First-principles data

- Y$_{0.7}$Al$_{0.3}$O$_{1.5}$/GaN heterojunction: dielectric-dependent PBE0 (remark: a learned potential made the glass) calculated band gap of the dielectric 5.878 eV
- Al$_{0.8}$Si$_{0.2}$O$_{0.97}$N$_{0.42}$/Si heterojunction: dielectric-dependent PBE0 (remark: a learned potential made the glass; this method failed its lab check) calculated band gap of the dielectric 5.904 eV
- Al$_{0.7}$La$_{0.3}$O$_{1.5}$/GaN heterojunction: dielectric-dependent PBE0 (remark: a learned potential made the glass) calculated band gap of the dielectric 6.485 eV
- Ga$_{0.9}$Hf$_{0.1}$O$_{1.55}$/4H-SiC heterojunction: dielectric-dependent PBE0 (remark: a learned potential made the glass) calculated band gap of the dielectric 4.871 eV
- MgO$_{0.61}$N$_{0.26}$/Si heterojunction: dielectric-dependent PBE0 (remark: a learned potential made the glass; this method failed its lab check) calculated band gap of the dielectric 3.254 eV